Compound, Symmetry, Method, Remark, Result
In2SeI4, I4/mmm, PET-OMat-S (machine-learned potential), -, volume of the unit cell (Z = 2) 600.8 Å³
trigonal SnGeSi, "P-3m1, no. 164", hybrid DFT (HSE06), -, unit-cell volume 153.6 Å³; number of atoms in the cell 6
orthorhombic In2TeS, "Ima2, no. 46", rSCAN, -, volume of the unit cell (16 atoms) 478.1 Å³
rhombohedral MoZnO2, "R-3m, no. 166", DFT (PBEsol), -, "cell volume V (hexagonal axes, 12 atoms) 138.5 Å³"
ideal beta-cristobalite GeO2, -, DFT (PBE), -, unit-cell volume 511.1 Å³; number of formula units Z 8; volume per atom 21.30 Å³
Ga4AlPSb4, R3m, r2SCAN+SOC, -, cell volume V (hexagonal axes) 816.6 Å³; number of atoms in the cell 30
Pt2Pd2GeSi, Cm, PET-MAD-S 1.6 (machine-learned potential), doubtful, conventional cell volume 379.9 Å³; number of formula units Z 4
orthorhombic Sn3PbSSe2Te, "Pmm2, no. 25", hybrid DFT (HSE06), -, conventional cell volume (8 atoms) 230.4 Å³; volume per atom 28.79 Å³